{"formula": "Sn₂AgMgSr", "sg": "I4̄m2, #119", "xc": "WC", "unit cell volume (10 atoms) [Å³]": 259.6}
{"formula": "BaCaTi2O6", "sg": "P4/mmm", "xc": "DFT-PBE", "volume of the conventional unit cell [Å³]": 123.6, "number of formula units Z": 1, "volume per atom [Å³]": 12.36}
{"formula": "C₉H₁₂N₄S₂", "sg": "Fdd2, #43", "xc": "r2SCAN+rVV10", "cell volume V (216 atoms) [Å³]": 2087, "volume per atom [Å³]": 9.660}
{"formula": "AgTa₄Se₂", "sg": "P4̄m2, #115", "xc": "r2SCAN+rVV10", "unit-cell volume [Å³]": 135.6, "number of atoms in the cell": 7}
{"formula": "HfMoWTiO8", "sg": "Pm", "xc": "SevenNet-0 (machine-learned potential)", "remark": "doubtful: it relaxed to a cell whose proportions differ from the given one's by over 8%", "unit cell volume (12 atoms) [Å³]": 145.8}
{"formula": "FeCr₂V₃", "sg": "P4/mmm, #123", "xc": "DFT (r2SCAN)", "volume of the conventional unit cell (6 atoms) [Å³]": 75.96}
{"formula": "TaReMoP3", "sg": "P-6", "xc": "DFT (r2SCAN)", "unit cell volume [Å³]": 87.96, "number of atoms in the cell": 6}
{"formula": "AgInGa2As2S2", "sg": "Pmc21", "xc": "hybrid DFT (HSE06)", "unit cell volume (Z = 4) [Å³]": 762.9}
{"formula": "AuWSe₄", "sg": "P2/m, #10", "xc": "DFT (r2SCAN)", "volume of the conventional unit cell [Å³]": 144.4, "number of atoms in the cell": 6}
{"formula": "HfCuGaAl", "sg": "Pmmm", "xc": "DFT (r2SCAN)", "unit-cell volume (4 atoms) [Å³]": 62.76, "volume per atom [Å³]": 15.69}
{"formula": "MoFeSr₂Se₆", "sg": "Fm3̄m, #225", "xc": "DFT-PBEsol", "volume of the unit cell [Å³]": 948.4, "number of formula units Z": 4}
{"formula": "cadmium(II) telluride (CdTe)", "xc": "DFT (LDA)", "cell volume (8 atoms) [Å³]": 260.8}
{"formula": "CsKCu2C4", "sg": "P4/mmm", "xc": "DFT-PBEsol", "cell volume V [Å³]": 404.9, "number of formula units Z": 2}
{"formula": "W₃TiS₄Se₄", "sg": "P3m1, #156", "xc": "GFN1-xTB (tight binding)", "remark": "doubtful: it relaxed to a cell whose proportions differ from the given one's by over 8%", "unit cell volume (12 atoms) [Å³]": 213.4}
{"formula": "SnZrPb₂O₆", "sg": "Amm2, #38", "xc": "DFT-PBEsol", "volume of the unit cell (20 atoms) [Å³]": 281.3}
{"formula": "caesium hexafluoronickelate(IV) (Cs₂NiF₆)", "sg": "Fm3̄m, #225", "xc": "DFT-PBE", "volume of the conventional unit cell (36 atoms) [Å³]": 757.4}
{"formula": "Pd₄Zr₃Mg", "sg": "I4/mmm, #139", "xc": "DFT (r2SCAN)", "unit cell volume [Å³]": 286.6, "number of formula units Z": 2}
{"formula": "kawazulite (Bi₂Te₂Se)", "xc": "rVV10", "cell volume (hexagonal axes) [Å³]": 510.3, "number of atoms in the cell": 15}
{"formula": "Ta₆ZrB₄C₅", "sg": "R3̄m, #166", "xc": "DFT (r2SCAN)", "unit cell volume (hexagonal axes, 48 atoms) [Å³]": 506.9}
{"formula": "Ag₅SiO₄", "sg": "Pnnm, #58", "xc": "r2SCANh", "conventional cell volume (40 atoms) [Å³]": 565.2}
{"formula": "thallium pyrovanadate (Tl₄V₂O₇)", "sg": "P3̄m1, #164", "xc": "DFT (r2SCAN)", "unit cell volume (Z = 1) [Å³]": 237.5}
{"formula": "Cu₄PdU", "sg": "F4̄3m, #216", "xc": "SevenNet-l3i5 (machine-learned potential)", "unit cell volume [Å³]": 349.5, "number of atoms in the cell": 24, "volume per atom [Å³]": 14.56}
{"formula": "Y4C2Te", "sg": "R-3m", "xc": "PET-MAD-S 1.6 (machine-learned potential)", "conventional cell volume (hexagonal axes) [Å³]": 488.1, "number of formula units Z": 3}
{"formula": "Ir₄HfY₂Ge₃", "sg": "P4̄m2, #115", "xc": "DFT (r2SCAN)", "cell volume V [Å³]": 184.1, "number of atoms in the cell": 10}